First-principles data

HSE06 run on Ba₄Nb₂O₉ (No. 150) finished: computed band-gap energy = 5.3 eV
r2SCAN run on H₃O₈P₂Rb₃ (No. 12) finished: computed band-gap energy = 5.9 eV